DFT results

Task: estimate the DFT-PBEsol result for KSeO4 (space group P-1).
Answer: cell volume V (Z = 2) 210.2 Å³

Task: estimate the r²SCAN+D3(BJ)-ATM result for trigonal InB$_3$P$_2$Sb$_2$ (space group P3m1).
Answer: cell volume V 143.6 Å³, number of formula units Z 1 and volume per atom 17.95 Å³

Q: What does DFT (LDA) give for LuNi2B2C (space group Fmmm)?
A: The cell volume V (24 atoms) is 240.3 Å³ and the volume per atom is 10.01 Å³.

Task: estimate the DFT-HSE06 result for LaTa7O19 (space group P-6c2).
Answer: cell volume V 672.8 Å³, number of atoms in the cell 54 and volume per atom 12.46 Å³

Q: What does DFT-r2SCAN give for cubic Li$_2$AgSn (space group F-43m)?
A: The cell volume V (16 atoms) is 280.0 Å³.

Q: What does r²SCAN+rVV10 give for monoclinic Y$_6$SbTe$_2$Se$_3$ (space group C2/m)?
A: The cell volume V (24 atoms) is 631.9 Å³.

Q: What does DFT (LDA) give for rhombohedral AlBP$_2$ (space group R3m)?
A: The cell volume V (hexagonal axes) is 185.9 Å³ and the number of atoms in the cell is 12.

Task: estimate the DFT-PBEsol result for orthorhombic Re$_2$AlB$_2$ (space group Cmmm).
Answer: cell volume V (10 atoms) 105.4 Å³

Task: estimate the r²SCAN+rVV10 result for orthorhombic PbFeO(BO$_3$) (space group Pnma).
Answer: cell volume V (28 atoms) 344.7 Å³

Task: estimate the MACE-MPA-0 (machine-learned potential) result for GaAl5PAs5 (space group Cm).
Answer: cell volume V 550.4 Å³ and number of atoms in the cell 24

Task: estimate the MACE-MPA-0 (machine-learned potential) result for IrCoGeSi (space group P21).
Answer: cell volume V 102.9 Å³ and number of atoms in the cell 8

Task: estimate the rev-vdW-DF2 result for tetragonal LiBO$_2$ (space group I-42d).
Answer: cell volume V 115.5 Å³, number of atoms in the cell 16 and volume per atom 7.220 Å³

Q: What does DFT-HSE06 give for monoclinic Co$_2$PtNi$_2$ (space group C2/m)?
A: The cell volume V is 127.2 Å³ and the number of atoms in the cell is 10.

Task: estimate the DFT-PBE result for YRe2 (space group Fd-3m).
Answer: cell volume V (Z = 8) 451.4 Å³

Q: What does PET-OMAD-S (machine-learned potential) give for orthorhombic Ir$_3$Rh$_3$TiAl (space group Fmmm)?
A: The cell volume V (64 atoms) is 881.5 Å³.

Task: estimate the PET-OMat-S (machine-learned potential) result for tetragonal Nb$_2$TaN$_3$ (space group I4/mmm).
Answer: cell volume V 132.7 Å³ and number of atoms in the cell 12

Q: What does PBE+D3(BJ) give for SnGeAs2 (space group P3m1)?
A: The cell volume V (4 atoms) is 117.4 Å³.

Q: What does DFT-r2SCAN give for Zr10SiAsSb6 (space group P-31m)?
A: The cell volume V (Z = 1) is 380.4 Å³.

Q: What does DFT (LDA) give for trigonal Hf$_2$SnS$_3$Se$_3$ (space group P3m1)?
A: The cell volume V is 200.1 Å³ and the number of formula units Z is 1.

Task: estimate the DFT-r2SCAN result for monoclinic Fr$_2$Au$_2$Tl (space group C2/c).
Answer: cell volume V 759.0 Å³ and number of formula units Z 4

Task: estimate the DFT-r2SCAN result for Cu20Be6Si (space group Fm-3m).
Answer: cell volume V 1169 Å³ and number of atoms in the cell 108

Q: What does PET-OMat-S (machine-learned potential) give for half-Heusler HfNiSi?
A: The cell volume V is 192.0 Å³, the number of atoms in the cell is 12 and the volume per atom is 16.00 Å³.

Q: What does DFT-HSE06 give for rhombohedral ZnGeS3 (space group R-3)?
A: The cell volume V (hexagonal axes) is 614.8 Å³, the number of atoms in the cell is 30 and the volume per atom is 20.49 Å³.

Q: What does DFT-r2SCAN give for monoclinic Na$_2$YSbS$_4$ (space group P2/m)?
A: The cell volume V is 182.4 Å³, the number of formula units Z is 1 and the volume per atom is 22.80 Å³.